First-principles data

InNa2BS4 in #82
functional: r²SCAN
electron DOS mass mde: 0.36 m_e
conduction band effective density of states Nc at 300 K: 5.4e+18 cm^-3
E_CB2 − E_CB1: 0.94 eV
hole mass: 0.77 m_e
hole DOS effective mass: 0.77 m_e
effective density of states in the valence band at 300 K: 1.7e+19 cm^-3

C10H18 in P21/c
functional: r2SCAN+rVV10
electron DOS mass mde: 3.5 m_e
conduction band effective density of states Nc at 300 K: 1.7e+20 cm^-3
E_CB2 − E_CB1: 0.00 eV
hole mass: 3.5 m_e
hole DOS effective mass: 8.1 m_e
effective density of states in the valence band at 300 K: 5.7e+20 cm^-3

AlTlF4 in #123
functional: r²SCAN
electron DOS mass mde: 1.3 m_e
conduction band effective density of states Nc at 300 K: 3.5e+19 cm^-3
E_CB2 − E_CB1: 2.34 eV
hole mass: 1.4 m_e
hole DOS effective mass: 3.3 m_e
effective density of states in the valence band at 300 K: 1.5e+20 cm^-3

Ni3V2Se8 in Pbam
functional: r²SCAN
electron DOS mass mde: 2.5 m_e
conduction band effective density of states Nc at 300 K: 9.7e+19 cm^-3
E_CB2 − E_CB1: 0.00 eV
hole mass: 1.8 m_e
hole DOS effective mass: 3.8 m_e
effective density of states in the valence band at 300 K: 1.8e+20 cm^-3

TiAg3Y3S8 in #166
functional: r²SCAN
electron DOS mass mde: 5.8 m_e
conduction band effective density of states Nc at 300 K: 3.5e+20 cm^-3
E_CB2 − E_CB1: 0.00 eV
hole mass: 0.70 m_e
hole DOS effective mass: 2.4 m_e
effective density of states in the valence band at 300 K: 9.1e+19 cm^-3

NaTlCl4 in I41/a
functional: r2SCAN+rVV10
electron DOS mass mde: 0.51 m_e
conduction band effective density of states Nc at 300 K: 9.1e+18 cm^-3
E_CB2 − E_CB1: 0.97 eV
hole mass: 5.3 m_e
hole DOS effective mass: 13 m_e
effective density of states in the valence band at 300 K: 1.2e+21 cm^-3

C20H22MnN12O4 in #2
functional: r2SCAN+rVV10
electron DOS mass mde: 2.6 m_e
conduction band effective density of states Nc at 300 K: 1.1e+20 cm^-3
energy difference from the first conduction band to the next with the same spin: 0.22 eV
energy distance to the bottom of the conduction band of opposite spin: 0.01 eV
hole DOS effective mass: 14 m_e
effective density of states in the valence band at 300 K: 1.3e+21 cm^-3

KTi2F7 in P2/m
functional: r2SCAN+U
electron DOS mass mde: 5.7 m_e
conduction band effective density of states Nc at 300 K: 3.4e+20 cm^-3
energy difference from the first conduction band to the next with the same spin: 0.10 eV
hole mass: 35 m_e
hole DOS effective mass: 20 m_e
effective density of states in the valence band at 300 K: 2.3e+21 cm^-3